{"compound": "Zn2SeS", "space_group": "P-4m2", "method": "PET-MAD-S 1.6 (machine-learned potential)", "cell volume (4 atoms) [Å³]": 84.54}
{"compound": "Nb2RhAu2", "space_group": "Immm", "method": "r2SCAN", "cell volume V (10 atoms) [Å³]": 166.0}
{"compound": "orthorhombic TiMo2B4", "space_group": "Immm, no. 71", "method": "r2SCAN", "unit cell volume [Å³]": 133.2, "number of formula units Z": 2, "volume per atom [Å³]": 9.511}
{"compound": "orthorhombic ordered Hf0.5Ti1.5N", "space_group": "Amm2, no. 38", "method": "PET-MAD-S 1.6 (machine-learned potential)", "conventional cell volume [Å³]": 156.7, "number of atoms in the cell": 12}
{"compound": "Mg3TaAu4", "space_group": "P4/mmm", "method": "SCAN", "conventional cell volume [Å³]": 133.9, "number of formula units Z": 1}
{"compound": "orthorhombic Fe4Mn", "space_group": "Fmmm, no. 69", "method": "MACE-MPA-0 (machine-learned potential)", "unit cell volume [Å³]": 230.9, "number of formula units Z": 4}
{"compound": "FeCr2O8(NO2)", "space_group": "C2/m", "method": "r2SCAN+U+rVV10", "unit-cell volume (Z = 2) [Å³]": 346.9, "volume per atom [Å³]": 12.39}
{"compound": "hexagonal Ta2CN", "space_group": "P-6m2, no. 187", "method": "r2SCAN", "cell volume [Å³]": 44.39, "number of formula units Z": 1}